crystal, space group, method, result
monoclinic Ca3NiZn, "C2/m, #12", r²SCAN, calcium 3d density of states at the Fermi energy per eV per calcium atom 0.53; nickel 3d density of states at the Fermi energy per eV per nickel atom 0.36; zinc 3d density of states at the Fermi energy per eV per zinc atom 0.007
trigonal Sn3As2Te6, "P-3, #147", r2SCAN+rVV10, tin 5s density of states at the Fermi energy per eV per tin atom 0.009; tin 5p density of states at the Fermi energy per eV per tin atom 0.070; arsenic 4s density of states at the Fermi energy per eV per arsenic atom 0.015; arsenic 4p density of states at the Fermi energy per eV per arsenic atom 0.093; tellurium 5s density of states at the Fermi energy per eV per tellurium atom 0.008; tellurium 5p density of states at the Fermi energy per eV per tellurium atom 0.042